According to PBEsol+DMFT, NiAg7 [Fm-3m, no. 225] has a Sommerfeld coefficient of 8.936 mJ/(mol K²). According to PBEsol+DMFT, SrRh2O6 [P-31m, no. 162] has a Sommerfeld coefficient of 36.684 mJ/(mol K²). At the PBEsol+DMFT level, VPt [P4/mmm, no. 123] shows a Sommerfeld coefficient of 4.654 mJ/(mol K²). According to PBEsol+DMFT, Co2Al3 [I4/mmm, no. 139] has a Sommerfeld coefficient of 18.730 mJ/(mol K²). According to PBEsol+DMFT, Zr2NiIn [P4/mmm, no. 123] has a Sommerfeld coefficient of 11.148 mJ/(mol K²). At the PBEsol+DMFT level, TaNbGe [Fmmm, no. 69] (at the lattice parameters of TaNbSi) shows a Sommerfeld coefficient of 4.752 mJ/(mol K²). At the PBEsol+DMFT level, TaRuN [P4/nmm, no. 129] shows a Sommerfeld coefficient of 5.019 mJ/(mol K²). At the PBEsol+DMFT level, hexagonal VB2 (at the lattice parameters of MnB2) shows a Sommerfeld coefficient of 2.934 mJ/(mol K²). In the lab, unstrained VB2 (P6/mmm) shows a Sommerfeld coefficient of 4.83 mJ/(mol K²). At the PBEsol+DMFT level, CoNi3Cu2 [P3m1, no. 156] (ε_[11-20] = +2.4%, uniaxial) shows a Sommerfeld coefficient of 58.788 mJ/(mol K²). At the PBEsol+DMFT level, Ti4Mn3Pd [P4/mmm] (-1.6% uniaxial strain along [110]) shows a Sommerfeld coefficient of 27.824 mJ/(mol K²). According to PBEsol+DMFT, ZrTiNbSb [I4/mmm, no. 139] has a Sommerfeld coefficient of 7.188 mJ/(mol K²). At the PBEsol+DMFT level, Hf3Mn5Zn2 [Amm2, no. 38] shows a Sommerfeld coefficient of 56.13 mJ/(mol K²). According to PBEsol+DMFT, MnPd3Al4 [P4/mmm, no. 123] has a Sommerfeld coefficient of 34.744 mJ/(mol K²). At the PBEsol+DMFT level, BaSr2RuSb2O6 [P3m1] (+3% biaxial strain in the (0001) plane) shows a Sommerfeld coefficient of 8.65 mJ/(mol K²). At the PBEsol+DMFT level, CoCuInSb [P2/m, no. 10] shows a Sommerfeld coefficient of 6.532 mJ/(mol K²). According to PBEsol+DMFT, a (001) film of VP4 (thickness ≈ 8 Å, As substituted for the outermost P) has a Sommerfeld coefficient of 8.580 mJ/(mol K²).